Computed values

ScAlTeO6 [P42nm, tetragonal] (temperature: 300) was studied in Boltzmann equation in PET-MAD, on a structure that the potential relaxed and DFT didn't, where its share of the lattice thermal conductivity that is tunnelling between modes at 300 K by the Boltzmann equation in a learned potential equals 2.70 %, its share of the heat-carrying phonons' scattering that is by four-phonon collisions at 300 K by the Boltzmann equation in a learned potential equals 2.6 %, its free path beyond which half of the heat is carried at 300 K by the Boltzmann equation in a learned potential equals 46.6 nm, its lattice thermal conductivity along a at 300 K by the Boltzmann equation in a learned potential equals 16.34 W/(m K), its lattice thermal conductivity along b at 300 K by the Boltzmann equation in a learned potential equals 16.34 W/(m K) and its lattice thermal conductivity along c at 300 K by the Boltzmann equation in a learned potential equals 14.86 W/(m K).